Calculated properties

compound & space group & system & theory & remark & E_surf [J m-2] \\
\hline
Ag6(TeO6)(O2) & #148 & (3-1-21) surface plane & r2SCAN & - & 0.6 \\
C5A3 (Ca5Al6O14) & - & (001) surface plane & r2SCAN & may be polar & 1.5 \\
Fe13Rh3 (221) & #123 & - & r2SCAN & - & 2.6 \\
Ti5O2 (510) & #15 & - & r2SCAN & - & 2.0 \\
Co2PtNi3 & R-3m & (0001) surface, 18.5 Å film & PBEsol & - & 1.9 \\
Ru2SiB2 (061) & #65 & - & r2SCAN & - & 0.5 \\
Ba3Mo2O7 (100) & #139 & Ba3Mo2O7-terminated, with Ba3Mo2O7 beneath & r2SCAN+U & - & 1.0 \\
ZrCuPS & P3m1 & (10-13) surface & r2SCAN & may be polar & 0.7 \\
Ba2PtIn2As3 (20-23) & #187 & - & r2SCAN+rVV10 & - & 0.9 \\
Cs2KFeF6 (100) & #225 & - & r2SCAN & - & 0.4 \\
ZnAl2Te4 (100) & #82 & terminated by 2 Te, with ZnAl2 beneath & r2SCAN+rVV10 & - & 0.6 \\
LaCuO3 (010) & #40 & slab thickness = 19.0 Å & r2SCAN & - & 1.1 \\
Nb5SiSb2 & Pnma & (011) surface & r2SCAN+rVV10 & perhaps lowered by a distortion & 1.6 \\
Tb5Zn4In (110) & #123 & - & r2SCAN & - & 1.1 \\
As2TeSe2 & C2/m & (40-1) surface & r2SCAN & - & 0.1 \\
BaAuGa (201) & #198 & - & r2SCAN & - & 0.7 \\
AgV2F7 (100) & #2 & - & r2SCAN & - & 0.6 \\
Ge3SiO8 (010) & #65 & - & r2SCAN & - & 1.2 \\
Hf2CuGe4 & Cmcm & (010) surface & LDA & - & 1.5 \\
Hf2Zr3In3 (001) & #71 & - & r2SCAN & - & 1.3 \\
CaIr2Si2 (100) & #129 & - & r2SCAN & - & 1.6 \\
Lu3TaO7 (110) & #20 & - & r2SCAN & - & 1.2 \\
Ti3W13 (122) & #38 & - & r2SCAN & - & 3.6 \\
GeBrF3 (021) & #36 & - & r2SCAN+rVV10 & - & 0.1 \\